## Hf-Ta-Nb compound HfTaNb$_2$ in Fm$\bar{3}$m, No. 225
DFT (PBEsol) results
ω$_{ln}$: 10.0 meV
defect-free London length λ$_L$: 44 nm
ξ$_0$ (clean limit): 8 nm
superconducting gap variation over the Fermi surface: 14 %
λ × mean-squared phonon energy: 341 meV²

## ScAsS in P3m1, No. 156, spin-orbit: if heavy
r2SCAN meta-GGA results
ω$_{ln}$: 18.9 meV
defect-free London length λ$_L$ calculated with r2SCAN, including the spin-orbit correction if any: 104 nm
intrinsic coherence length ξ$_0$ (r²SCAN, SOC-corrected where applicable): 420 nm
r2SCAN pairing gap variation over the Fermi surface, with spin-orbit correction if any: 114 %
electron–phonon coupling constant times mean square phonon energy (r2SCAN, including any spin–orbit correction): 236 meV²